We ran DFT (r2SCAN) on TiAlMo<sub>12</sub> in P2/m and found that its unit cell volume (Z = 1) is 218.2 Å³ and its volume per atom is 15.58 Å³.
We ran r2SCAN+rVV10 on Ge3Si6C in Cm and found that its conventional cell volume is 373.6 Å³ and its number of formula units Z is 2.
We ran EAM (force field) on CuAl in Pm-3m and found that its unit-cell volume (2 atoms) is 27.99 Å³.
We ran DFT (r2SCAN) on Y2CuHfO6 in Pbcn and found that its cell volume is 490.0 Å³, its number of formula units Z is 4 and its volume per atom is 12.25 Å³.
When Zr2InSn3H4 in C2 is calculated with DFT (r2SCAN), the volume of the conventional unit cell is 311.8 Å³ and the number of formula units Z is 2.
We ran PET-MAD-S 1.6 (machine-learned potential) on InSbSeTe<sub>2</sub> in Imm2 and found that its cell volume (20 atoms) is 583.2 Å³.
We ran DFT (r2SCAN) on BaAlSn in Pnma and found that its unit cell volume is 384.5 Å³ and its number of atoms in the cell is 12.
We ran rev-vdW-DF2 on orthorhombic ruthenium sesquisilicide and found that its unit-cell volume is 554.8 Å³ and its number of formula units Z is 8.
We ran DFT-PBEsol on LiNbO3-type magnesium metatitanate in R3c and found that its unit cell volume (hexagonal axes, 30 atoms) is 304.8 Å³.
When Sr<sub>3</sub>Mn<sub>2</sub>O<sub>8</sub> in R-3m is calculated with DFT-PBEsol, the cell volume V (hexagonal axes, 39 atoms) is 523.9 Å³.
We ran DFT-PBEsol on Sc<sub>3</sub>GaIn<sub>2</sub>N<sub>6</sub> in Pm and found that its unit cell volume is 136.1 Å³ and its number of formula units Z is 1.
When Mn<sub>5</sub>Co<sub>3</sub> in Im-3m is calculated with r2SCAN+rVV10, the unit cell volume is 192.5 Å³ and the number of atoms in the cell is 16.
We ran PET-MAD-S 1.6 (machine-learned potential) on PbCdSSe in P3m1 and found that its unit cell volume (Z = 3) is 383.1 Å³ and its volume per atom is 31.93 Å³.
We ran DFT-PBE on Ru<sub>3</sub>Co<sub>2</sub>Al<sub>5</sub> in C2/m and found that its unit cell volume is 256.9 Å³, its number of formula units Z is 2 and its volume per atom is 12.85 Å³.
We ran DFT (r2SCAN) on Ba<sub>2</sub>Au<sub>2</sub>In in P4/mbm and found that its volume of the conventional unit cell (10 atoms) is 315.3 Å³ and its volume per atom is 31.53 Å³.
We ran DFT (r2SCAN) on Ga2AlB2P5 in R3m and found that its volume of the unit cell (hexagonal axes, Z = 3) is 504.5 Å³.